Calculated properties

Within r²SCAN, ordered MoSe₀.₅S₁.₅ in P3m1, No. 156 is found to have a band gap's slope at 300 K (by vibrations at a fixed lattice) of -0.16 meV/K, a band gap's zero point shift (by vibrations at a fixed lattice) of -34 meV and a band gap's shift at 300 K (by vibrations at a fixed lattice) of -65 meV.
LiCaScF₆ in P3, No. 143 was studied in MVS (remark: doubtful), where its mean electron mass equals 4.46 m_e.
Ta₄Pd₃Pt in Fmm2, No. 42 was studied in MACE-MPA-0 (machine-learned potential), where its volume equals 16 Å³/atom.
Cs2Pt3S4 in Fmmm was studied in r2SCAN+rVV10, where its rms displacement at 298 K (Cs, a) equals 0.151 Å, its rms displacement at 298 K (Cs, b) equals 0.147 Å, its rms displacement at 298 K (Cs, c) equals 0.159 Å, its rms displacement at 298 K (Pt, a) equals 0.111 Å, its rms displacement at 298 K (Pt, b) equals 0.097 Å and its rms displacement at 298 K (Pt, c) equals 0.148 Å.